Formula  Symmetry  Functional  Result
Mg$_2$Pt$_2$Ga  C2/c  r²SCAN  resistivity times mean free path along worst axis 36.0 ×10⁻¹⁶ Ω m²
InAl$_3$Bi$_4$  I$\bar{4}$2m  r²SCAN  net magnetic moment 0.0 μB/atom